First-principles data

Formula; Functional; Remark; Result
glassy Ta0.74Ge0.26O2.37; r2SCAN+rVV10; a learned potential made the glass; "mean Born charge (Ge) 3.97 e; mean Born charge (O) -2.33 e; mean Born charge (Ta) 6.04 e"
amorphous Zn67Ga25In8 oxide; r2SCAN+rVV10; a learned potential made the glass; "mean Born charge (Ga) 2.83 e; mean Born charge (In) 3.11 e; mean Born charge (O) -2.03 e; mean Born charge (Zn) 2.10 e"
an amorphous solid of 15.0% Ga, 20.0% Ge, 65.0% Se by atoms; r2SCAN+rVV10; a learned potential made the glass; "mean Born charge (Ga) 2.40 e; mean Born charge (Ge) 2.45 e; mean Born charge (Se) -1.31 e"
glassy Ge0.22Te0.78O2; r2SCAN+rVV10; a learned potential made the glass; "mean Born charge (Ge) 3.85 e; mean Born charge (O) -2.08 e; mean Born charge (Te) 4.25 e"
glassy Ta0.55Hf0.45O2.275; r2SCAN+rVV10; a learned potential made the glass; "mean Born charge (Hf) 5.21 e; mean Born charge (O) -2.46 e; mean Born charge (Ta) 5.90 e"
amorphous La57Ti43 oxide; r2SCAN+rVV10; a learned potential made the glass; "mean Born charge (La) 4.27 e; mean Born charge (O) -2.51 e; mean Born charge (Ti) 4.38 e"
amorphous Zr45Hf36Mg19 oxide; r2SCAN+rVV10; a learned potential made the glass; "mean Born charge (Hf) 4.96 e; mean Born charge (Mg) 2.19 e; mean Born charge (O) -2.47 e; mean Born charge (Zr) 5.03 e"
glassy Ta0.58Y0.31Hf0.11O2.135; r2SCAN+rVV10; a learned potential made the glass; "mean Born charge (Hf) 5.21 e; mean Born charge (O) -2.44 e; mean Born charge (Ta) 5.85 e; mean Born charge (Y) 4.05 e"
glassy Si–B–N–H (22 at.% Si, 27 at.% B, 27 at.% N and 24 at.% H, density 2.616 g/cm³); r2SCAN+rVV10; "a learned potential made the glass; the glass is under strong stress"; "mean Born charge (B) 0.67 e; mean Born charge (H) -0.30 e; mean Born charge (N) -2.57 e; mean Born charge (Si) 2.60 e"
amorphous In46Sn31Si17Ge6 oxide; r2SCAN+rVV10; a learned potential made the glass; "mean Born charge (Ge) 3.45 e; mean Born charge (In) 3.33 e; mean Born charge (O) -2.00 e; mean Born charge (Si) 3.28 e; mean Born charge (Sn) 3.97 e"
glassy Si0.75P0.25O2.125; r2SCAN+rVV10; a learned potential made the glass; "mean Born charge (O) -1.55 e; mean Born charge (P) 3.38 e; mean Born charge (Si) 3.27 e"
amorphous Si24Ge16S44Se16; r2SCAN+rVV10; a learned potential made the glass; "mean Born charge (Ge) 1.58 e; mean Born charge (S) -1.42 e; mean Born charge (Se) -1.31 e; mean Born charge (Si) 2.42 e"
glassy Zn0.38Sn0.37In0.25O1.5; r2SCAN+rVV10; a learned potential made the glass; "mean Born charge (In) 3.31 e; mean Born charge (O) -2.09 e; mean Born charge (Sn) 4.00 e; mean Born charge (Zn) 2.17 e"
glassy Sn0.38Ga0.26In0.2Zn0.16O1.61; r2SCAN+rVV10; a learned potential made the glass; "mean Born charge (Ga) 3.02 e; mean Born charge (In) 3.32 e; mean Born charge (O) -2.08 e; mean Born charge (Sn) 4.04 e; mean Born charge (Zn) 2.24 e"
amorphous Si57B24Al19 oxide; r2SCAN+rVV10; "a learned potential made the glass; the cells have voids"; "mean Born charge (Al) 2.66 e; mean Born charge (B) 2.22 e; mean Born charge (O) -1.61 e; mean Born charge (Si) 3.22 e"
glassy SiOxNy (O:N = 68:32); r2SCAN+rVV10; a learned potential made the glass; "mean Born charge (N) -2.09 e; mean Born charge (O) -1.76 e; mean Born charge (Si) 3.21 e"
glassy HfSiOxNy (Hf:Si = 85:15, O:N = 58:42); r2SCAN+rVV10; a learned potential made the glass; "mean Born charge (Hf) 4.82 e; mean Born charge (N) -3.11 e; mean Born charge (O) -2.58 e; mean Born charge (Si) 3.52 e"
glassy Zr0.65Ba0.19Ti0.16O1.81; r2SCAN+rVV10; a learned potential made the glass; "mean Born charge (Ba) 2.86 e; mean Born charge (O) -2.52 e; mean Born charge (Ti) 4.57 e; mean Born charge (Zr) 5.00 e"
glassy AlSiBOxNy (Al:Si:B = 63:32:5, O:N = 67:33); r2SCAN+rVV10; a learned potential made the glass; "mean Born charge (Al) 2.76 e; mean Born charge (B) 2.12 e; mean Born charge (N) -2.20 e; mean Born charge (O) -1.90 e; mean Born charge (Si) 3.13 e"
amorphous Hf44Zr32Al16Ta8 oxide; r2SCAN+rVV10; a learned potential made the glass; "mean Born charge (Al) 3.09 e; mean Born charge (Hf) 4.96 e; mean Born charge (O) -2.43 e; mean Born charge (Ta) 5.93 e; mean Born charge (Zr) 5.05 e"
glassy AlBZrOxNy (Al:B:Zr = 64:21:15, O:N = 86:14); r2SCAN+rVV10; a learned potential made the glass; "mean Born charge (Al) 2.84 e; mean Born charge (B) 2.13 e; mean Born charge (N) -2.22 e; mean Born charge (O) -1.96 e; mean Born charge (Zr) 4.56 e"
glassy LaAlOxNy (La:Al = 56:44, O:N = 70:30); r2SCAN+rVV10; a learned potential made the glass; "mean Born charge (Al) 2.51 e; mean Born charge (La) 4.00 e; mean Born charge (N) -2.86 e; mean Born charge (O) -2.46 e"
amorphous Hf67Nb33 oxide; r2SCAN+rVV10; a learned potential made the glass; "mean Born charge (Hf) 5.20 e; mean Born charge (Nb) 5.80 e; mean Born charge (O) -2.49 e"
glassy S45Si5Te50; r2SCAN+rVV10; a learned potential made the glass; "mean Born charge (S) -1.27 e; mean Born charge (Si) 2.86 e; mean Born charge (Te) 0.87 e"
glassy SiZrBOxNy (Si:Zr:B = 70:21:9, O:N = 84:16); r2SCAN+rVV10; a learned potential made the glass; "mean Born charge (B) 2.14 e; mean Born charge (N) -2.20 e; mean Born charge (O) -1.86 e; mean Born charge (Si) 3.35 e; mean Born charge (Zr) 4.37 e"
glassy HfYSiOxNy (Hf:Y:Si = 74:15:11, O:N = 80:20); r2SCAN+rVV10; a learned potential made the glass; "mean Born charge (Hf) 4.82 e; mean Born charge (N) -2.99 e; mean Born charge (O) -2.49 e; mean Born charge (Si) 3.41 e; mean Born charge (Y) 3.99 e"
amorphous Si75Ti25 oxide; r2SCAN+rVV10; a learned potential made the glass; "mean Born charge (O) -1.78 e; mean Born charge (Si) 3.45 e; mean Born charge (Ti) 3.89 e"
glassy Zn0.46Mg0.28Hf0.21In0.05O1.235; r2SCAN+rVV10; a learned potential made the glass; "mean Born charge (Hf) 4.69 e; mean Born charge (In) 3.12 e; mean Born charge (Mg) 2.05 e; mean Born charge (O) -2.14 e; mean Born charge (Zn) 2.05 e"
glassy Ge13S26Se53Te8; r2SCAN+rVV10; a learned potential made the glass; "mean Born charge (Ge) 2.44 e; mean Born charge (S) -0.80 e; mean Born charge (Se) -0.32 e; mean Born charge (Te) 0.79 e"